First-principles data

| Crystal | Space group | Theory | Computed bandgap energy [eV] |
|---|---|---|---|
| Ag2HgO4 | I41/a | evGW@r²SCAN | 1.80 |